orthorhombic Mg$_{2}$AsN$_{3}$ (Cmc2$_{1}$, no. 36), at a temperature of 600 K by r²SCAN -> frequency below which heat is carried (50%) 105 cm-1, frequency below which heat is carried (90%) 271 cm-1
monoclinic PdFeCa$_{2}$O$_{6}$ (P2$_{1}$/c, no. 14) by r²SCAN+U -> density 5.03 g/cm³
tetragonal silicon ditelluride (I-42d, no. 122), -1.6% [001] uniaxial strain by r²SCAN -> lowest optical phonon at the zone centre (negative if imaginary) 47.20 cm⁻¹, mean lattice thermal conductivity at 300 K 3.104 W/(m K), lattice thermal conductivity across the c axis at 300 K 2.908 W/(m K), lattice thermal conductivity along the c axis at 300 K 3.495 W/(m K), mean lattice thermal conductivity at 300 K with a single isotope of each element 3.215 W/(m K)
tetragonal ordered SrAu$_{5}$Al$_{0.5}$Ga$_{0.5}$ (P-4m2, no. 115) by r²SCAN -> reflectance at 589 nm 62.46 %, refractive index at 193 nm 1.333, extinction coefficient at 193 nm 1.507
tetragonal Al$_{4}$Ru$_{3}$Mn (I4/mmm, no. 139) by r²SCAN -> resistivity times mean free path along worst axis 15.6 ×10⁻¹⁶ Ω m²
HfCu6Al6 (Immm) by r²SCAN -> bulk modulus 138 GPa
triclinic ZrMg$_{4}$N$_{4}$ (P-1, no. 2), magnesium self-interstitial (Mg$_\text{i}$) by HSE06 (remark: further charges may be stable) -> transition level above valence band (+2/+1) 2.02 eV, transition level below conduction band (+2/+1) 0.39 eV
chalcocyanite (copper sulphate), (110)-oriented surface, O-terminated, with 2 O beneath by r²SCAN -> moment within spheres of topmost atoms (Cu) 0.67 μB